K₂GeClBr₃ in Immm, #71 / HSE06 / computed electronic band gap 1.75 eV
Ca2MgTeO6 in C2/m / PBEsol / electron band mass 0.53 mₑ
ordered AgAlTe₁.₅Se₀.₅ in C2, #5 / r²SCAN+rVV10 / electron density-of-states effective mass 0.16 mₑ / conduction band effective density of states N_c at 300 K 1.5e+18 cm⁻³ / E_CB2 − E_CB1 0.70 eV / effective mass of a hole (m*_h) 0.54 mₑ / valence-band density-of-states effective mass 0.64 mₑ / hole effective density of states (Nv) at 300 K 1.3e+19 cm⁻³
calcium orthostannate (Ca₂SnO₄) in Pbam, #55, substitutional nickel on the tin site (Ni_Sn) / r²SCAN with HSE06 band edges (remark: further charges may be stable) / 0–0 transition energy for hole capture starting from charge state -1 2.26 eV / lattice relaxation energy for hole capture by the -1 charge state 0.94 eV / average vibrational quantum for hole capture by a center of charge -1 50 meV / Huang–Rhys factor (lower bound) for hole capture in the -1 charge state 19.0 / classical energy barrier for hole capture by multiphonon emission at charge -1 0.46 eV / peak emission energy E_em for hole capture at charge -1 (if radiative) 1.32 eV
TaMoSe₃Te, two-dimensional (2D) nanosheet / r²SCAN / E_vac − E_CBM 5.10 eV
Cs2HgClBr3 in Immm, -0.5% biaxial strain in the (100) plane / r²SCAN / d_max from Cl to its first coordination shell 2.772 Å / out-of-plane strain normal to (100) 0.407 %
CeCdAsN in P4/nmm, #129 / r²SCAN shifted to the HSE06 gap / computed onset–gap separation (E_onset − E_gap) 0.06 eV / photon energy at which the direct absorption coefficient reaches 10 μm⁻¹ 1.20 eV / 589 nm absorption coefficient due to k-conserving transitions 39 per μm / limiting efficiency of a 0.5-micrometre-thick solar cell based on the direct absorption spectrum 25.5 %
MgThUO₆ in P-31c, #163 / r²SCAN shifted to the HSE06 gap / refractive index perpendicular to the c axis at 589 nm 2.08 / index of refraction along c at a wavelength of 589 nm 2.04
GeAs2Se4 in R-3m, (10-17) surface, ending in Se over GeAs2Se2 / r²SCAN+rVV10 / isotropic part of the surface stress tensor (positive for tension) -0.3 N/m
Sc₃RhAg₂ in Cmmm, #65 / r²SCAN / 3d-projected electron count per Sc site in the occupied bands 1.8 / Sc 3d-band center vs. E_F (occupied states) -2.03 eV / 4d-projected electron count per Rh site in the occupied bands 8.4 / Rh 4d-band center vs. E_F (occupied states) -2.78 eV / 4d-projected electron count per Ag site in the occupied bands 9.7 / Ag 4d-band center vs. E_F (occupied states) -5.45 eV
BaFeRuO₆ in P312, #149 / r²SCAN+U / bulk modulus 79 GPa
Sn₂GeBr₆ in P-31m, #162 / rev-vdW-DF2 / mean atomic volume 32.6 Å³ per atom
Sc2HfTaOs4 in R-3m, (01-18) surface / r²SCAN / workfunction 4.44 eV
HgZn₂Te₃ in Cc, #9 / mBJ / computed largest spacing between adjacent energy levels near the Fermi level 1.468 eV / computed energy of the lowest unoccupied state relative to the highest occupied state 1.468 eV
SrCaMgCl₆ in P-31c, #163 / r²SCAN+rVV10 / convex hull distance ΔE_hull 30 meV/atom / cohesive energy 4.17 eV atom⁻¹ / ρ_calc 2.51 g cm⁻³
Au₂InTe₃ in Cc, #9, at 300 K / r²SCAN+rVV10 / cutoff frequency for 50% of the phonon heat transport in 100 nm grains 18 cm-1 / cutoff frequency for 90% of the phonon heat transport in 100 nm grains 60 cm-1